| compound | space group | method | result |
|---|---|---|---|
| AsBa4BiO8 | Cmmm, orthorhombic | r²SCAN-L | cell volume V (28 atoms) 469.8 Å³ |
| GaN2Y | Pmc2_1, orthorhombic | PBE | conventional cell volume 117.9 Å³; number of formula units Z 2 |